Computed values

Task: estimate the r²SCAN+rVV10 result for tetragonal Ca$_{2}$LaSiN [#123].
Answer: cell volume 114.0 Å³ and number of formula units Z 1

Q: What does r2SCAN meta-GGA give for orthorhombic WIr$_{2}$Zn$_{2}$ [#65]?
A: The cell volume (Z = 2) is 148.7 Å³ and the volume per atom is 14.87 Å³.

Task: estimate the HSE06 hybrid DFT result for BaTe3 [P-421m].
Answer: cell volume (Z = 2) 285.1 Å³ and volume per atom 35.64 Å³

Q: What does r2SCAN meta-GGA give for monoclinic NbAs$_{2}$ [#12]?
A: The cell volume (Z = 4) is 218.6 Å³.

Q: What does PET-OMAD-S (machine-learned potential) give for orthorhombic HfZr$_{2}$N$_{2}$ [#71]?
A: The cell volume (Z = 2) is 140.4 Å³.

Task: estimate the PET-OMat-S (machine-learned potential) result for monoclinic Cs$_{2}$Li$_{2}$Cd$_{2}$TeSe$_{3}$ [#5].
Answer: cell volume (20 atoms) 623.5 Å³ and volume per atom 31.18 Å³

Q: What does DFT (PBEsol) give for rhombohedral TiZrO$_{4}$ [#166]?
A: The cell volume (hexagonal axes) is 359.9 Å³, the number of atoms in the cell is 36 and the volume per atom is 9.998 Å³.

Task: estimate the r²SCAN+rVV10 result for rhombohedral LaBiO$_{2}$ [#166].
Answer: cell volume (hexagonal axes, Z = 6) 504.0 Å³

Task: estimate the MACE-MPA-0 (machine-learned potential) result for tetragonal MoZr$_{2}$VN$_{4}$ [#99].
Answer: cell volume 89.84 Å³ and number of formula units Z 1

Task: estimate the MACE-MPA-0 (machine-learned potential) result for tetragonal ZrZn$_{2}$Ga [#123].
Answer: cell volume 67.35 Å³ and number of atoms in the cell 4

Task: estimate the r2SCAN meta-GGA result for tetragonal Rb$_{2}$MnI$_{4}$ [#139].
Answer: cell volume 607.8 Å³ and number of atoms in the cell 14

Q: What does r²SCAN+D3(BJ)-ATM give for BaMgGe [P213]?
A: The cell volume (12 atoms) is 377.1 Å³.